Calculated properties

When ordered Ge0.125Si0.875 (R3) (-4.5% equibiaxial strain in (0001)) is calculated with Tersoff (force field), the E_strained − E_unstrained is 38.75 meV per atom and the average in-plane stress (σxx + σyy)/2 (tensile > 0) is -7.532 GPa.
When BN (F-43m) (-1.5% biaxial strain in the (001) plane) is calculated with revTPSS, the E_strained − E_unstrained is 7.832 meV per atom and the average in-plane stress (σxx + σyy)/2 (tensile > 0) is -13.87 GPa.
When rhombohedral barium titanate (R3m) ([0001] axis strained uniaxially by -3%) is calculated with rigid-ion Morse (force field) (remark: doubtful), the E_strained − E_unstrained is 11.55 meV per atom and the uniaxial stress (tension positive) is -9.658 GPa.
When AlBP2 (R3m) (-1.5% biaxial strain in the (11-20) plane) is calculated with MACE-MPA-0 (machine-learned potential), the E_strained − E_unstrained is 3.868 meV per atom and the average in-plane stress (σxx + σyy)/2 (tensile > 0) is -2.561 GPa.
When rubidium azide (RbN3) (P4/mmm) ((100) plane strained biaxially by +3%, remaining dimensions unchanged) is calculated with GGA-PBEsol, the E_strained − E_unstrained is 5.586 meV per atom and the average in-plane stress (σxx + σyy)/2 (tensile > 0) is 1.613 GPa.
We ran rSCAN on Be2C (Fm-3m) (-0.8% uniaxial strain along [111]) and found that its E_strained − E_unstrained is 0.661 meV per atom and its uniaxial stress (tension positive) is -3.957 GPa.
When CsCl-type LuAu (-1.5% equibiaxial strain in (001)) is calculated with CHGNet 0.3.0 (machine-learned potential), the E_strained − E_unstrained is 1.962 meV per atom and the average in-plane stress (σxx + σyy)/2 (tensile > 0) is -0.894 GPa.
When Li2Co3TaO8 (R-3m) ([0001] axis strained uniaxially by -2%) is calculated with PET-MAD-S 1.6 (machine-learned potential), the E_strained − E_unstrained is 2.617 meV per atom and the uniaxial stress (tension positive) is -4.413 GPa.
When alpha-LiFeO2-type lithium indium oxide ((001) plane strained biaxially by +2.4%, remaining dimensions unchanged) is calculated with GGA-PBE, the E_strained − E_unstrained is 10.66 meV per atom and the average in-plane stress (σxx + σyy)/2 (tensile > 0) is 6.208 GPa.
We ran SevenNet-0 (machine-learned potential) on cesium auride (CsAu) (Pm-3m) (-2.4% equibiaxial strain in (110)) and found that its E_strained − E_unstrained is 3.309 meV per atom and its average in-plane stress (σxx + σyy)/2 (tensile > 0) is -0.566 GPa.
When bcc tungsten (-2% equibiaxial strain in (001)) is calculated with PET-OMAD-S (machine-learned potential), the E_strained − E_unstrained is 17.84 meV per atom and the average in-plane stress (σxx + σyy)/2 (tensile > 0) is -9.354 GPa.
When zinc-blende AlP (F-43m) (+0.8% biaxial strain in the (110) plane) is calculated with GGA-PBEsol, the E_strained − E_unstrained is 1.374 meV per atom and the average in-plane stress (σxx + σyy)/2 (tensile > 0) is 1.384 GPa.